{"compound": "C3 Si1 Ti3", "space_group": "P6_3mc, no. 186", "method": "r2SCAN", "unit cell volume (Z = 2) [Å³]": 155.8}
{"compound": "Bi1 I1 Zn1", "space_group": "Cmcm, no. 63", "method": "PET-OMat-S+D3(BJ) (machine-learned potential)", "volume of the conventional unit cell (Z = 4) [Å³]": 426.8}
{"compound": "Sc2Se3", "space_group": "P21/m", "method": "r2SCAN+D3(BJ)-ATM", "volume of the unit cell (10 atoms) [Å³]": 242.6}
{"compound": "Hg1 Mg1 Te4 Zn2", "space_group": "Pm, no. 6", "method": "PET-OMat-S (machine-learned potential)", "unit cell volume [Å³]": 259.7, "number of formula units Z": 1}
{"compound": "Ca9 In2 O12", "space_group": "P1, no. 1", "method": "r2SCAN", "conventional cell volume [Å³]": 321.1, "number of atoms in the cell": 23, "volume per atom [Å³]": 13.96}
{"compound": "Be2BrCl3", "space_group": "Cm", "method": "PBE+D3(BJ)", "conventional cell volume [Å³]": 280.2, "number of formula units Z": 2, "volume per atom [Å³]": 23.35}
{"compound": "C40 TaSi2", "method": "MACE-MPA-0 (machine-learned potential)", "conventional cell volume (Z = 3) [Å³]": 130.1}
{"compound": "Ba4 H1 O13 Ti6", "space_group": "I4/mmm, no. 139", "method": "r2SCAN", "unit cell volume [Å³]": 608.6, "number of atoms in the cell": 48}
{"compound": "Ni2 P3 S1", "space_group": "P-1, no. 2", "method": "r2SCAN", "unit-cell volume (Z = 2) [Å³]": 182.8}
{"compound": "4H-AlN", "method": "r2SCAN", "unit cell volume (8 atoms) [Å³]": 83.36, "volume per atom [Å³]": 10.42}
{"compound": "Ca1 Rb1 S4 Ta1", "space_group": "P2_1/m, no. 11", "method": "r2SCAN+rVV10", "conventional cell volume (14 atoms) [Å³]": 392.8, "volume per atom [Å³]": 28.06}
{"compound": "Cu1 Ga1 Ni1", "space_group": "Amm2, no. 38", "method": "r2SCAN", "unit cell volume (Z = 4) [Å³]": 167.6, "volume per atom [Å³]": 13.97}
{"compound": "Cd1 Cs1 Se3 Y1", "space_group": "Cmcm, no. 63", "method": "PBE", "cell volume V (Z = 4) [Å³]": 788.4, "volume per atom [Å³]": 32.85}
{"compound": "Cl1 O4 S1 Sb1", "space_group": "P-1, no. 2", "method": "r2SCAN+rVV10", "cell volume V [Å³]": 222.9, "number of atoms in the cell": 14}
{"compound": "alpha-TeO2", "space_group": "P41212", "method": "WC", "unit cell volume [Å³]": 172.8, "number of formula units Z": 4}
{"compound": "Ba1 La2 O7 Sc2", "space_group": "P4_2/mnm, no. 136", "method": "HSE06", "unit-cell volume (Z = 4) [Å³]": 697.0}
{"compound": "LuHf3Be4Ge4", "space_group": "P-6m2", "method": "PBEsol", "volume of the conventional unit cell (12 atoms) [Å³]": 177.6}
{"compound": "B2 Ce1 Ni5", "space_group": "Immm, no. 71", "method": "r2SCAN", "unit cell volume [Å³]": 179.0, "number of formula units Z": 2, "volume per atom [Å³]": 11.19}
{"compound": "Ba2 Ir1 Pt1 Si2", "space_group": "P2_1, no. 4", "method": "r2SCAN", "volume of the unit cell (12 atoms) [Å³]": 296.0}
{"compound": "UOSeBr", "space_group": "R3m", "method": "r2SCAN+rVV10", "cell volume V (hexagonal axes, Z = 3) [Å³]": 267.2}
{"compound": "Cd1 In1 Na1 S4 Zn1", "space_group": "Cm, no. 8", "method": "r2SCAN", "volume of the unit cell (16 atoms) [Å³]": 386.8}
{"compound": "ordered Sc0.4In0.2Al0.4N", "space_group": "R-3m, no. 166", "method": "PBEsol", "unit cell volume (hexagonal axes, 30 atoms) [Å³]": 310.3}
{"compound": "O8 Si3 Zr1", "space_group": "P3m1, no. 156", "method": "AM05", "conventional cell volume (Z = 1) [Å³]": 242.9}
{"compound": "Ba1 O6 Sn1 Ti2", "space_group": "P4/mmm, no. 123", "method": "PBE", "unit-cell volume (10 atoms) [Å³]": 127.0}